First-principles data

PET-MAD, harmonic, on a structure that the potential relaxed and DFT didn't predicts that BaZn3O4 [Pmn21] has an ω_upper/ω_lower of the lowest phonon gap (MLIP, 1 if none) of 1.1, a vibrational zero-point energy calculated with a machine learning force field of 52.8 meV/atom and a MLIP vibrational entropy S_vib at 298 K of 197.6 J/(mol K).

PBEsol+DMFT predicts that Hf3TiAl2C2 [P3m1, No. 156] has an electronic specific-heat coefficient γ of 5.832 mJ/(mol K²).

DFT (r2SCAN) gives SrPtSn2Si [I4mm, No. 107] a distance to the convex hull of 44 meV/atom, a crystal binding energy relative to isolated atoms of 4.37 eV/atom, a DOS at the Fermi level of 0.27 per eV per atom, a γ_bare of 3.15 mJ/(mol K²), a density of 7.78 g/cm^3 and a SOC-corrected formation energy of -0.629 eV/atom.

DFT (r2SCAN) predicts that ScZr2In [Cmcm, No. 63] has a distance to the convex hull of 60 meV/atom, a crystal binding energy relative to isolated atoms of 4.72 eV/atom, a DOS at the Fermi level of 0.76 per eV per atom, a γ_bare of 7.12 mJ/(mol K²) and a density of 6.29 g/cm^3.

DFT (r2SCAN) gives CuIn4SnS8 [R3m, No. 160] a distance to the convex hull of 40 meV/atom, a crystal binding energy relative to isolated atoms of 3.53 eV/atom, a DOS at the Fermi level of 0.18 per eV per atom, a γ_bare of 5.9 mJ/(mol K²), a density of 4.76 g/cm^3 and a SOC-corrected formation energy of -0.646 eV/atom.

DFT (r2SCAN) predicts that SrCa4Zn5 [P4/mmm] has a distance to the convex hull of 35 meV/atom, a crystal binding energy relative to isolated atoms of 1.96 eV/atom, a DOS at the Fermi level of 0.61 per eV per atom, a γ_bare of 14.5 mJ/(mol K²) and a density of 3.77 g/cm^3.

DFT (r2SCAN) predicts that V2IrPd [Pmmn, No. 59] has a distance to the convex hull of 84 meV/atom, a crystal binding energy relative to isolated atoms of 5.54 eV/atom, a DOS at the Fermi level of 0.67 per eV per atom, a γ_bare of 6.28 mJ/(mol K²), a density of 11.87 g/cm^3 and a SOC-corrected formation energy of -0.401 eV/atom.

DFT (r2SCAN) predicts that MnCoRhAl [F-43m, No. 216] has a distance to the convex hull of 104 meV/atom, a crystal binding energy relative to isolated atoms of 4.82 eV/atom, a DOS at the Fermi level of 0.32 per eV per atom, a γ_bare of 3.04 mJ/(mol K²) and a density of 7.83 g/cm^3.

r²SCAN+U gives Mg3Cr2Si3O12 [Ia-3d] a vibrational entropy at 50 K of 10 J/(mol K), a vibrational entropy at 100 K of 54 J/(mol K), a vibrational entropy at 200 K of 178 J/(mol K), a vibrational entropy at 298 K of 296 J/(mol K), a vibrational entropy at 600 K of 572 J/(mol K) and a vibrational entropy at 1000 K of 806 J/(mol K).

PBEsol+DMFT gives Mg3La4Co2 [P2/m, No. 10] an electronic specific-heat coefficient γ of 23.778 mJ/(mol K²).

r²SCAN+U gives Sr2FeSbO6 [P21/c] a vibrational entropy at 50 K of 14 J/(mol K), a vibrational entropy at 100 K of 57 J/(mol K), a vibrational entropy at 200 K of 147 J/(mol K), a vibrational entropy at 298 K of 220 J/(mol K), a vibrational entropy at 600 K of 374 J/(mol K) and a vibrational entropy at 1000 K of 497 J/(mol K).

DFT (r2SCAN) gives MgZr5Rh6 [Immm] a distance to the convex hull of 54 meV/atom, a crystal binding energy relative to isolated atoms of 6.04 eV/atom, a DOS at the Fermi level of 0.69 per eV per atom, a γ_bare of 19.6 mJ/(mol K²) and a density of 8.79 g/cm^3.